First-principles data

* CaAl2Si2-type BaMg2As2, temperature: 300, bands: hse06, carriers: holes, doping: 19: AMSET without the carriers' screening of phonons (r2SCAN's bands fitted to HSE06's, with spin-orbit coupling) Seebeck coefficient with 10¹⁹ holes per cm³ at 300 K by AMSET 271 μV/K, peak power factor with holes at 300 K by AMSET 5.6 μW/(cm K²), peak power factor with holes at 300 K by AMSET along the best axis 5.9 μW/(cm K²), ratio of the best axis's peak power factor with holes at 300 K by AMSET to the worst axis's at that doping 1.2, peak figure of merit with holes at 300 K for an assumed lattice 0.14